Computed values

As2Te2O9 (Cc) | r2SCAN | elastic stiffness C11: 131 GPa | elastic stiffness C12: 43.5 GPa | elastic stiffness C13: 24.9 GPa | elastic stiffness C22: 91.2 GPa | elastic stiffness C23: 35.0 GPa | elastic stiffness C33: 64.3 GPa